Computed values

Calculations on Ti2MoNi (space group P4/mmm) with PBEsol yield a standard entropy at 298.15 K of 122.44 J/(mol K).
With PBEsol, we obtain for B2CSe (space group I-42d) a standard entropy at 298.15 K of 41.80 J/(mol K).